Computed values

Formula; Symmetry; Functional; ΔE_f [eV per atom]
AgCu2F6; C2/m, monoclinic; r2SCAN+U; -1.68
A15 AlMo3; Pm-3n, cubic; MS2; -0.22
Ba2Pt3HgSn4; P-4m2; HSE06; -0.78
Sr2MgMoN4; Pmmn; r2SCAN; -1.04
Y2PtPd3; R-3m; MACE-MPA-0 (machine-learned potential); -0.89
Hf2Au6Ga; C2/m; r2SCAN; -0.43
Br6SrTiTl; Cc, monoclinic; r2SCAN+U+rVV10; -1.63
Au2In3Sb; P-4m2, tetragonal; r2SCAN; -0.21
Ca2GaSi2; C2/m, monoclinic; r2SCAN; -0.51
Cs2K2TiO4; I-42m; r2SCAN+rVV10; -2.22
Au2BaGa; Pmmn, orthorhombic; r2SCAN; -0.61
La2Pd5Zn2; P4/mmm, tetragonal; r2SCAN; -0.72
BiGaTeO6; P312; LDA; -1.71
Ba3N6Re2Sr; P-3m1, trigonal; r2SCAN; -0.95
CaAgPaS4; Imma; r2SCAN+rVV10; -1.59
C14H12Br4Hg2N4; P-1, triclinic; r2SCAN+rVV10; -0.06